Computed values

Crystal  Symmetry  System  Theory  Remark  Vacuum work function [eV]
BaAuGa  P213  (1 1 0)-oriented surface  r2SCAN+rVV10  -  2.4
ScIr2B2  I4/mmm  (0 0 1)-oriented surface  r2SCAN  -  2.1
Bi3AuSe2  P-3m1  (0001) surface  r2SCAN+rVV10  -  5.5
SrPtSi3  I4mm  (1 1 0)-oriented surface  r2SCAN  -  3.9
V7Cr  I4/mmm  (1 0 0)-oriented surface, 4.2-Å-thick slab  PBEsol  -  4.7
DyCrB4  Pbam  (0 1 0)-oriented surface, outermost layer 2 B, subsurface Dy  r2SCAN  -  4.2
PdCu5Ga2  Pbam  (0 2 1)-oriented surface  r2SCAN  -  4.6
SiTeSe  P21/m  (2 0 1)-oriented surface  r2SCAN+rVV10  -  5.0
Au5Cu  P4/mmm  (1 1 0)-oriented surface, 8.1-Å-thick slab  r2SCAN+SOC  -  5.0
Ti5ON4  Immm  (1 0 5)-oriented surface  r2SCAN  -  2.7
CrIr4  -  slab model of the (110) surface, t_film ≈ 8 Å, surface ∥ parent {210}_cubic, outermost Ir → Ni  LDA  doubtful  5.2
LaMg2Pd  Cmcm  (1 0 0)-oriented surface  r2SCAN  -  3.2